Simulation summary

r²SCAN predicts that ZnB2Se4 in I-4 (temperature: 300, grain: 20) has a lattice thermal conductivity along the c axis at 300 K (BTE, r2SCAN) of 14.42 W/m·K.
r²SCAN predicts that cesium niobate in P21/c (temperature: 300) has a lattice thermal conductivity along the c axis at 300 K (BTE, r2SCAN) of 0.56 W/m·K.
r2SCAN+rVV10 predicts that GaAl3Sb4 in I-42m (temperature: 300) has a lattice thermal conductivity along the c axis at 300 K (BTE, r2SCAN) of 39.33 W/m·K.
r²SCAN predicts that CO2 in I-42d (temperature: 300) has a lattice thermal conductivity along the c axis at 300 K (BTE, r2SCAN) of 132.69 W/m·K.